At the r²SCAN+rVV10 level, Sb₂Te₂S in R3m shows a magnetic moment of 0.00 μB per formula unit.
According to r2SCAN meta-GGA, Ta₃Ga₂C₂ in P3̄m1 has a magnetic moment of 0.00 μB per formula unit.
According to r²SCAN+U, BaMn₂Fe₄O₁₁ in Cc has a magnetic moment of 6.00 μB per formula unit.
At the r2SCAN meta-GGA level, MoAl₂ in Fm3̄m (remark: doubtful; another spin order may be lower) shows a magnetic moment of 1.72 μB per formula unit.
According to r2SCAN meta-GGA, Pt₃Cr₃Te₄ in Cmmm has a magnetic moment of 5.28 μB per formula unit.
At the r2SCAN meta-GGA level, LiCuZn₂ in Pmma shows a magnetic moment of 0.00 μB per formula unit.
At the r²SCAN+D4 level, lutetium oxide hydroxide (LuO(OH)) in Pmn2₁ shows a magnetic moment of 0.00 μB per formula unit.
At the r2SCAN meta-GGA level, Ni₄RhBe₄Si in P4/m shows a magnetic moment of 0.00 μB per formula unit.
According to r2SCAN meta-GGA, Cu2WO4 in I41/amd has a magnetic moment of 0.00 μB per formula unit.
According to r²SCAN+U, Sr₂YMnO₅ in C2/m has a magnetic moment of 0.00 μB per formula unit.
According to r²SCAN+U+rVV10, potassium tetrafluorocuprate(II) (K₂CuF₄) in Cmce (remark: the magnetic order is undecided) has a magnetic moment of 1.00 μB per formula unit.
At the DFT (PBE) level, MnFeCo₃Pd₃ in P4mm (remark: another spin order may be lower) shows a magnetic moment of 12.58 μB per formula unit.
According to r2SCAN meta-GGA, Ba₃NiIr₂O₉ in P6₃/mmc has a magnetic moment of 6.0 μB per formula unit.
According to r²SCAN+rVV10, tricopper phosphide (Cu₃P) in P6₃cm has a magnetic moment of 0.00 μB per formula unit.
At the HSE06+D3 level, mercury(II) selenide (HgSe) in Pnma shows a magnetic moment of 0.00 μB per formula unit.
At the r2SCAN meta-GGA level, AcMnN₂ in C2 shows a magnetic moment of 0.00 μB per formula unit.
At the r2SCAN meta-GGA level, Ag₃InGa₂Se₆ in I4̄ shows a magnetic moment of 0.00 μB per formula unit.
At the DFT (PBEsol) level, BaSrNiF₆ in P3m1 (remark: another spin order may be lower) shows a magnetic moment of 2.00 μB per formula unit.
According to r2SCAN meta-GGA, Ti₃Mg₂ in R3̄m (remark: another spin order may be lower) has a magnetic moment of 2.24 μB per formula unit.
At the r²SCAN+rVV10 level, Ca₂SnON₂ in P3̄m1 shows a magnetic moment of 0.00 μB per formula unit.
According to B3LYP, Gd(NO₃)(OH)₂ in P2₁ (remark: in its own antiferromagnetic order) has a magnetic moment of 0.00 μB per formula unit.
At the HSE06 hybrid DFT level, Zn4OSe3 in P-43m shows a magnetic moment of 0.00 μB per formula unit.
At the DFT (PBEsol) level, Lu₂Ti₄Ga₃N₃ in Cmcm shows a magnetic moment of 0.00 μB per formula unit.
According to GAM, monoclinic cobalt metagermanate (remark: other calculations of this phase find no net moment) has a magnetic moment of 3.0 μB per formula unit.